DFT results

Q: What does DFT (r2SCAN) give for Tb2MgSe4 in Fd-3m (remark: 4f moments left out)?
A: The total spin moment is 0.00 μB/formula unit.

Q: What does DFT-PBEsol give for MgY5Mn3Ni3 in Imm2 (remark: another spin order may be lower)?
A: The total spin moment is 9.67 μB/formula unit.